DFT results

Zr6IrC4 (space group Cmcm) by r2SCAN => mean atomic volume 15.1 Å³ per atom